DFT results

[optPBE-vdW] C10H2CuF12O4 (P-1): maximum atom-resolved spin moment = 0.565 μ_B
[r2SCAN meta-GGA] Nb6Mo5Cu intermetallic (Immm, No. 71): absorptive part of the interband relative permittivity at 0.5 eV = 132, absorptive part of the interband relative permittivity at 0.75 eV = 88, absorptive part of the interband relative permittivity at 1 eV = 67, absorptive part of the interband relative permittivity at 1.25 eV = 52, absorptive part of the interband relative permittivity at 1.5 eV = 41, absorptive part of the interband relative permittivity at 2 eV = 31
[HSE06 hybrid DFT] c-silicon, substitutional Al atom next to a substitutional Se atom (remark: at or just beyond a band edge in HSE06): acceptor ionization energy (0/−) = 1.22 eV, (0/−) acceptor level below the conduction band = -0.08 eV
[r2SCAN meta-GGA] lanthanum nickel copper germanide (La2Ni4CuGe3) (P-4m2, No. 115): ρλ product along the least favorable axis = 21.7 ×10⁻¹⁶ Ω m²
[r2SCAN meta-GGA] CuAsO2 (C2) (remark: signs depend on the cell's orientation): electronic contribution to the Pockels coefficient r32 = 0.21 pm/V, electronic contribution to the Pockels coefficient r12 = 0.81 pm/V, electronic contribution to the Pockels coefficient r63 = -0.40 pm/V, electronic contribution to the Pockels coefficient r61 = 0.95 pm/V, electronic contribution to the Pockels coefficient r43 = 0.24 pm/V, electronic contribution to the Pockels coefficient r41 = -0.42 pm/V
[r2SCAN with HSE06 band edges] CdGeN2 (cadmium germanium nitride) (I-42d, No. 122), native Ge interstitial, in equilibrium with the phases into which the crystal would decompose (remark: further charges may be stable): formation energy (charge +1, Fermi level at VBM) = 4.10 eV, formation energy (charge 0, Fermi level at VBM) = 6.11 eV
[r2SCAN + SOC] half-Heusler titanium cobalt antimonide, mobile electrons (remark: The undoped crystal's own electrons and holes change the coefficient by 10 μV/K or more up to 10¹⁹ per cm³ at 900 K, and the second set's often at heavier doping and lower temperature too. Those values hang on the gap, and on giving electrons and holes the same relaxation time. HSE06 gives these bands a gap of 1.40 eV): maximum power factor divided by relaxation time at room temperature = 19 ×10¹⁰ W/(m K² s), maximum power factor divided by relaxation time at 600 K = 52 ×10¹⁰ W/(m K² s), maximum power factor divided by relaxation time at 900 K = 79 ×10¹⁰ W/(m K² s)
[EAM (force field)] CoPdNi4 intermetallic (P3m1, No. 156), +1.2% uniaxial strain along [11-20] (remark: without LO-TO splitting): highest Γ-point phonon frequency = 305 cm-1